r2SCAN run on La₂Ni₄BiAs₃ (P4̄m2) finished: arsenic 4p band centre (filled states only, Fermi level at zero) = -3.96 eV